{"compound": "ZrGeTe3Se", "space_group": "Cmc21", "method": "HSE06 with spin–orbit coupling", "intrinsic carrier concentration at 600 K [cm^-3]": 1.6e+16, "intrinsic carrier concentration at 900 K [cm^-3]": 5.3e+17}
{"compound": "Ag2HgGeO4", "space_group": "Fmm2", "method": "HSE06 with spin–orbit coupling", "intrinsic carrier concentration at 600 K [cm^-3]": 3.9e+16, "intrinsic carrier concentration at 900 K [cm^-3]": 1.1e+18}
{"compound": "Zr3Pd4Bi2Sb2", "space_group": "I-42m", "method": "r2SCAN with spin–orbit coupling", "remark": "The undoped crystal's own electrons and holes change the coefficient by 10 μV/K or more up to 10¹⁸ per cm³ at 600 K and up to 10¹⁹ at 900 K, and the second set's often at heavier doping and lower temperature too. Those values, of which some even have their sign reversed, hang on the gap, and on giving electrons and holes the same relaxation time. HSE06 gives these bands a gap of 0.78 eV", "intrinsic carrier concentration at 600 K [cm^-3]": 2.1e+17, "intrinsic carrier concentration at 900 K [cm^-3]": 4.1e+18}
{"compound": "AgGaSnTe4", "space_group": "I-4", "method": "r2SCAN with spin–orbit coupling", "remark": "The undoped crystal's own electrons and holes change the coefficient by 10 μV/K or more up to 10¹⁹ per cm³ at 900 K, and the second set's often at heavier doping and lower temperature too. Those values hang on the gap, and on giving electrons and holes the same relaxation time. r2SCAN usually makes a gap too narrow. HSE06 gives these bands a gap of 0.96 eV", "intrinsic carrier concentration at 300 K [cm^-3]": 5.1e+13, "intrinsic carrier concentration at 600 K [cm^-3]": 6.5e+16, "intrinsic carrier concentration at 900 K [cm^-3]": 1.2e+18}
{"compound": "CoSbP", "space_group": "P21/c", "method": "HSE06 with spin–orbit coupling", "intrinsic carrier concentration at 300 K [cm^-3]": 8.3e+16, "intrinsic carrier concentration at 600 K [cm^-3]": 3.8e+18, "intrinsic carrier concentration at 900 K [cm^-3]": 2e+19}
{"compound": "ZnWN2", "space_group": "P63mc", "method": "HSE06 with spin–orbit coupling", "intrinsic carrier concentration at 300 K [cm^-3]": 1.6e+16, "intrinsic carrier concentration at 600 K [cm^-3]": 1.4e+18, "intrinsic carrier concentration at 900 K [cm^-3]": 8.6e+18}
{"compound": "Sr3SiO", "space_group": "Imma", "method": "HSE06 with spin–orbit coupling", "intrinsic carrier concentration at 300 K [cm^-3]": 5.4e+13, "intrinsic carrier concentration at 600 K [cm^-3]": 6.4e+16, "intrinsic carrier concentration at 900 K [cm^-3]": 9.9e+17}
{"compound": "Ga4SnSb2Se", "space_group": "I-42m", "method": "HSE06 with spin–orbit coupling", "intrinsic carrier concentration at 300 K [cm^-3]": 1.8e+13, "intrinsic carrier concentration at 600 K [cm^-3]": 3.1e+16, "intrinsic carrier concentration at 900 K [cm^-3]": 5.7e+17}